Computed values

Ti3CoAu [Cmcm] was studied in r²SCAN, where its PDOS(EF) of titanium 3d orbitals per eV per atom of Ti equals 0.84, its PDOS(EF) of cobalt 3d orbitals per eV per atom of Co equals 0.31 and its PDOS(EF) of gold 5d orbitals per eV per atom of Au equals 0.12. monoclinic EuFe2Br8 [C2/m] was studied in r2SCAN+U+rVV10, where its electron effective mass equals 4.10 m0.